Simulation summary

Q: What does r2SCAN+U give for Co2 Mn1 O8 P2 (space group #14)?
A: The theoretical energy gap is 3.2 eV.

Q: What does HSE06 give for S8 Te1 Tl2 (space group #2)?
A: The theoretical energy gap is 1.9 eV.

Task: estimate the r2SCAN result for Bi5 O12 Sb1 W1 (space group #1) (biaxially strained by +4.5% in the (010) plane).
Answer: theoretical energy gap 2.7 eV

Task: estimate the HSE06 result for Sc1 Se2 Tl1 (space group #166).
Answer: theoretical energy gap 1.1 eV

Q: What does HISS+SOC give for Ru1 V5 (space group #65) (+1.5% biaxial strain parallel to (100), zero out-of-plane strain)?
A: The theoretical energy gap is 0.0 eV.

Task: estimate the r2SCAN0 result for omeiite (OsAs2) (space group #58) (using the r²SCAN-relaxed structure).
Answer: theoretical energy gap 2.1 eV
Experimentally, it has an optical gap of 0.9 eV (298 K, diffuse reflectance).

Q: What does HSE06 give for B4 C1 (space group #8)?
A: The theoretical energy gap is 3.8 eV.
In experiments on B4 C1 (icosahedral, R-3m), the band gap is 2.0 eV.

Task: estimate the HSE06 result for Ir1 O8 Sr1 V2 (space group #164).
Answer: theoretical energy gap 0.9 eV

Q: What does HSE06 give for Cs6 Ga1 Sb3 (space group #11)?
A: The theoretical energy gap is 1.1 eV.

Q: What does HSE06 give for K1 O6 Te1 W1 (space group #163)?
A: The theoretical energy gap is 0.0 eV.

Task: estimate the HSE06 result for TiRu4Al3 (space group I4/mmm).
Answer: theoretical energy gap 0.0 eV

Task: estimate the WC result for Cd1 F6 Li1 Rb1 (space group #149) (remark: doubtful: a missing or small moment may come from starting with too little spin, or none).
Answer: theoretical energy gap 0.0 eV

Q: What does r2SCAN give for Ce1 Na2 S4 U1 (space group #10)?
A: The theoretical energy gap is 0.1 eV.

Task: estimate the B3LYP result for Ba6Al4(B6O13)(B6O14)(BO3)2 (space group P-1).
Answer: theoretical energy gap 6.4 eV

Q: What does HSE06 give for CdZnTe2 (space group P-4m2)?
A: The theoretical energy gap is 1.8 eV.

Q: What does r2SCANh give for Cd1 Cs1 F6 Sc1 (space group #149)?
A: The theoretical energy gap is 7.0 eV.

Task: estimate the PBEsol result for Co2 O3 Sr1 (space group #65) ([001]–[010] shear strain: +1.12%).
Answer: theoretical energy gap 0.0 eV

Q: What does PBEsol give for Ga2 Ge5 Ni4 (space group #166)?
A: The theoretical energy gap is 0.0 eV.

Q: What does PBEsol give for NiAl3 (space group Pmmm) (-1.6% biaxial strain in the (010) plane)?
A: The theoretical energy gap is 0.0 eV.
When unstrained NiAl3 (Pnma) is measured, the band gap is 0 eV (metallic, no gap).

Q: What does PBEsol give for Hf3 N3 Si2 (space group #139)?
A: The theoretical energy gap is 0.0 eV.

Q: What does r2SCAN give for C12H14N4O2 (space group #14) (at p = 4.5 GPa)?
A: The theoretical energy gap is 3.3 eV.

Q: What does PBEsol give for TiMoTaC3 (space group P3m1) (-3% uniaxial strain along [0001])?
A: The theoretical energy gap is 0.0 eV.

Task: estimate the r2SCAN result for Mo4 Zr3 (space group #139).
Answer: theoretical energy gap 0.0 eV

Q: What does r2SCAN give for ScCoGa (space group Pnma)?
A: The theoretical energy gap is 0.0 eV.